DFT results

PBEsol gives Nb2ZrC3 [P-3m1] a bulk resistivity × MFP, c direction of 11.25 10⁻¹⁶ Ω m².
PBEsol gives Al2CuTi [P3m1] a bulk resistivity × MFP, c direction of 17.08 10⁻¹⁶ Ω m².
r²SCAN predicts that RuNbN [P4/nmm] has a bulk resistivity × MFP, c direction of 43.65 10⁻¹⁶ Ω m².
RPBE predicts that Zn2Li3 [R-3m] has a bulk resistivity × MFP, c direction of 16.26 10⁻¹⁶ Ω m².
PBEsol gives Cu3Au-type Cu3Pd (+1.6% biaxial strain in the (001) plane) a bulk resistivity × MFP, c direction of 8.001 10⁻¹⁶ Ω m², a strain energy of 2.917 meV/atom and a mean in-plane normal stress in the tension-positive convention of 2.170 GPa.
r²SCAN predicts that TiAl3-type Ga3Nb (+1.5% biaxial strain in the (001) plane) has a bulk resistivity × MFP, c direction of 43.69 10⁻¹⁶ Ω m², a strain energy of 7.232 meV/atom and a mean in-plane normal stress in the tension-positive convention of 4.749 GPa.
r²SCAN predicts that VZr2CN2 [P-3m1] (remark: doubtful) has a bulk resistivity × MFP, c direction of 20.66 10⁻¹⁶ Ω m².